{"formula": "orthorhombic potassium tetrachloroborate", "sg": "Pnma, orthorhombic", "xc": "HSE06", "calculated band gap [eV]": 7.16}
{"formula": "tetragonal HgMgS2", "sg": "P-4m2, tetragonal", "xc": "HSE06@PBE", "calculated band gap [eV]": 2.13}
{"formula": "BeCuS2", "sg": "P-4m2", "xc": "r²SCAN", "calculated band gap [eV]": 0.00}
{"formula": "hexagonal Zn5Ca", "sg": "P6/mmm, hexagonal", "case": "in the unit cell of YZn5", "xc": "LDA", "calculated band gap [eV]": 0.00}
{"formula": "monoclinic VSbO5", "sg": "P21/m, monoclinic", "xc": "r2SCAN+rVV10", "calculated band gap [eV]": 2.44}
{"formula": "tetragonal GaCo2Nb", "sg": "P4/mmm, tetragonal", "xc": "PW91", "calculated band gap [eV]": 0.00}
{"formula": "rhombohedral AlBNAs", "sg": "R3m, rhombohedral", "case": "under uniaxial strain of -3% in the [0001] direction", "xc": "GW (G₀W₀@PBE)", "calculated band gap [eV]": 1.24}
{"formula": "orthorhombic HgBa2As2", "sg": "Ibam, orthorhombic", "xc": "HSE06", "calculated band gap [eV]": 0.82}
{"formula": "B1 strontium sulfide", "xc": "HSE06@PBE", "calculated band gap [eV]": 3.48, "lab value": "band gap 4.1 eV (298 K)"}
{"formula": "orthorhombic rubidium perchlorate", "sg": "Cmcm, orthorhombic", "xc": "HSE06", "calculated band gap [eV]": 7.64}
{"formula": "trigonal CIPSe", "sg": "P-31c, trigonal", "xc": "HSE06", "calculated band gap [eV]": 1.30}
{"formula": "tetragonal CuTlI2", "sg": "I-4m2, tetragonal", "xc": "HSE06+D3", "calculated band gap [eV]": 2.30}
{"formula": "tetragonal CuLaSrO4", "sg": "I4mm, tetragonal", "xc": "r²SCAN", "calculated band gap [eV]": 0.68}
{"formula": "hexagonal PtLaSb", "sg": "P63mc, hexagonal", "xc": "HSE06", "calculated band gap [eV]": 0.00}
{"formula": "rhombohedral VBN2", "sg": "R3m, rhombohedral", "xc": "r²SCAN", "calculated band gap [eV]": 0.72}
{"formula": "zinc selenide", "case": "(111) biaxial strain, ε = +1%", "xc": "HSEsol", "calculated band gap [eV]": 2.25, "lab value": "unstrained ZnSe (F-43m): band gap 2.7 eV (bulk)"}
{"formula": "tetragonal PtAgCs2Cl5", "sg": "P4/mmm, tetragonal", "xc": "HSE06", "calculated band gap [eV]": 2.45}
{"formula": "AgGaI4", "sg": "I-4", "xc": "G0W0 with spin-orbit coupling", "calculated band gap [eV]": 3.75}
{"formula": "monoclinic Ir15Ta3B2", "sg": "Cm, monoclinic", "xc": "GGA-PBE", "calculated band gap [eV]": 0.00}
{"formula": "w-BN", "sg": "P63mc", "xc": "GGA-PBE", "calculated band gap [eV]": 5.21, "lab value": "BN (phase not stated): band gap 6.4 eV (300 K, indirect)"}
{"formula": "PbBr2", "case": "sheet", "xc": "HSE06@PBE", "calculated band gap [eV]": 3.56}
{"formula": "orthorhombic lithium orthotitanate", "sg": "I222, orthorhombic", "xc": "r2SCANh", "calculated band gap [eV]": 6.28}
{"formula": "K4FeTe3O12", "sg": "R3m", "xc": "r²SCAN", "calculated band gap [eV]": 0.00}
{"formula": "orthorhombic hafnium dichloride", "sg": "Pnma, orthorhombic", "xc": "HSE06", "calculated band gap [eV]": 1.32}